Computed values

cubic BiGaO3 was studied in DFT-PBE, where its unit cell volume (5 atoms) equals 59.28 Å³.

SnSiP2 (I-42d, #122) was studied in PET-OMAD-S (machine-learned potential), where its unit cell volume equals 337.7 Å³ and its number of formula units Z equals 4.

HfZr2S3Te3 (P1, #1) was studied in rVV10, where its unit cell volume equals 246.9 Å³ and its number of formula units Z equals 1.

eta-carbide-type W3Fe3N was studied in DFT-r2SCAN, where its unit cell volume equals 1379 Å³ and its number of atoms in the cell equals 112.

Within DFT (LDA), Nb4Pt (R-3m) is found to have a unit cell volume (hexagonal axes, Z = 3) of 249.8 Å³ and a volume per atom of 16.65 Å³.

Within r2SCANh, PaNb7B8O32 (I-42m, #121) is found to have a unit cell volume of 868.8 Å³ and a number of atoms in the cell of 96.

LaNbO4 (P2/c, #13) was studied in DFT-r2SCAN, where its unit cell volume equals 165.1 Å³ and its number of formula units Z equals 2.

Within DFT-r2SCAN, Sc3SnN (Pm-3m, #221) is found to have a unit cell volume (Z = 1) of 87.80 Å³.

Within rVV10, Ca2Ge (Pnma, #62) is found to have a unit cell volume of 335.6 Å³ and a number of formula units Z of 4.

Within DFT-r2SCAN, CsNi6Pd9S2 (P-3, #147) is found to have a unit cell volume of 307.6 Å³ and a number of atoms in the cell of 18.

Within DFT-r2SCAN, Cu2CdB2O6 (P2_1/c, #14) is found to have a unit cell volume (44 atoms) of 485.8 Å³ and a volume per atom of 11.04 Å³.

Cr2Mn2Ge2N (I-4m2) was studied in r2SCAN+rVV10, where its unit cell volume equals 196.7 Å³ and its number of formula units Z equals 2.

RbKMg2Bi2 (P4mm, #99) was studied in DFT-PBEsol, where its unit cell volume equals 204.8 Å³ and its number of formula units Z equals 1.

Within DFT-r2SCAN, fresnoite-type Rb2V3O8 is found to have a unit cell volume of 443.3 Å³ and a number of atoms in the cell of 26.

Ga2SeS (P-6m2) was studied in rev-vdW-DF2, where its unit cell volume equals 189.3 Å³ and its number of atoms in the cell equals 8.

Within DFT-PBE, In2Ga2AlN5 (I-4m2, #119) is found to have a unit cell volume (20 atoms) of 264.9 Å³.

Within MACE-MPA-0 (machine-learned potential), MgPd2Cu (Fm-3m) is found to have a unit cell volume (16 atoms) of 235.6 Å³ and a volume per atom of 14.73 Å³.

Within WC, Co2Pt (P-3m1, #164) is found to have a unit cell volume of 37.31 Å³ and a number of atoms in the cell of 3.

Within r2SCAN+U+rVV10, KFeSiO4 (P63) is found to have a unit cell volume (Z = 2) of 211.4 Å³.

Ni8Ge (I4/mmm, #139) was studied in DFT-r2SCAN, where its unit cell volume equals 193.7 Å³, its number of formula units Z equals 2 and its volume per atom equals 10.76 Å³.

Fe7Co (Im-3m, #229) was studied in DFT-r2SCAN, where its unit cell volume equals 184.6 Å³ and its number of atoms in the cell equals 16.

Within DFT-r2SCAN, Gd2AuON (I-4m2, #119) is found to have a unit cell volume (Z = 2) of 198.0 Å³.

Within DFT-PBEsol, In5AlGa2PAs7 (Pm, #6) is found to have a unit cell volume of 412.0 Å³, a number of atoms in the cell of 16 and a volume per atom of 25.75 Å³.

Within MS0, TaSi5CGe5 (P3m1) is found to have a unit cell volume of 236.2 Å³, a number of atoms in the cell of 12 and a volume per atom of 19.68 Å³.